Computed values

CaMnSbO6 (P-31c, #163) | r2SCAN+U | unit cell volume (Z = 2): 225.0 Å³
FeIr2Pt (I-4m2, #119) | DFT (r2SCAN) | cell volume: 112.6 Å³ | number of formula units Z: 2
Cu2ZnSnS4 (I-42m) | AM05 | unit cell volume (16 atoms): 318.2 Å³ | volume per atom: 19.88 Å³
Rb2MgO2 (Ibam) | r2SCAN+rVV10 | unit cell volume: 371.2 Å³ | number of formula units Z: 4 | volume per atom: 18.56 Å³
Ni21Cd5In9Sb7 (P-6, #174) | DFT (r2SCAN) | volume of the conventional unit cell: 712.3 Å³ | number of formula units Z: 1
Mg2Hg2S3Te (Pmmm, #47) | DFT (r2SCAN) | cell volume: 174.5 Å³ | number of formula units Z: 1 | volume per atom: 21.82 Å³
Sc3S (Cmcm) | DFT (LDA) | conventional cell volume (16 atoms): 295.8 Å³
L12 TiPd3 (Pm-3m, #221) | MACE-MPA-0 (machine-learned potential) | conventional cell volume: 60.50 Å³ | number of atoms in the cell: 4
MoRe6Co (P-6m2, #187) | DFT (PBEsol) | unit cell volume (8 atoms): 113.1 Å³
MoNiSi2 (Pmn2_1, #31) | PET-OMat-S (machine-learned potential) | conventional cell volume: 102.3 Å³ | number of formula units Z: 2
Ga4AlAs4Sb (R3m, #160) | SevenNet-l3i5 (machine-learned potential) | unit-cell volume (hexagonal axes): 745.6 Å³ | number of atoms in the cell: 30
orthorhombic potassium cyanide (Pmmn, #59) | vdW-DF-cx | conventional cell volume (6 atoms): 135.4 Å³
MgAlF5 (Immm) | DFT (r2SCAN) | cell volume: 158.2 Å³ | number of atoms in the cell: 14
ScYTl2Te3S (Pm) | DFT (PBEsol) | volume of the unit cell (Z = 1): 237.7 Å³ | volume per atom: 29.71 Å³
HgSnBi2 (P42/mmc) | PET-OMat-S (machine-learned potential) (remark: doubtful: it relaxed to a cell whose proportions differ from the given one's by over 8%) | cell volume (16 atoms): 473.5 Å³
hexagonal WSi2 (P6222) | PET-OMat-S (machine-learned potential) | unit cell volume (Z = 3): 122.6 Å³ | volume per atom: 13.62 Å³
Y2CN (R-3m, #166) | RPBE | cell volume (hexagonal axes): 191.3 Å³ | number of atoms in the cell: 12
Ag2CdGeO4 (I-4) | DFT (r2SCAN) | unit cell volume: 222.9 Å³ | number of formula units Z: 2
Hf3Zn (P4/mmm, #123) | DFT (r2SCAN) | conventional cell volume (Z = 1): 80.77 Å³ | volume per atom: 20.19 Å³
Ba2ScBiO6 (Fm-3m, #225) | DFT (PBEsol) | conventional cell volume (40 atoms): 580.9 Å³
V2Ga (Cmcm, #63) | DFT (r2SCAN) | volume of the unit cell (12 atoms): 164.5 Å³
ferroelectric LN (R3c, #161) | DFT (r2SCAN) | unit cell volume (hexagonal axes, Z = 6): 316.7 Å³
Be2SnGeP4 (I-4, #82) | DFT (r2SCAN) | conventional cell volume: 298.7 Å³ | number of formula units Z: 2 | volume per atom: 18.67 Å³
Nb5C2N3 (R-3m, #166) | PET-OMAD-S (machine-learned potential) | unit cell volume (hexagonal axes, 30 atoms): 323.0 Å³ | volume per atom: 10.77 Å³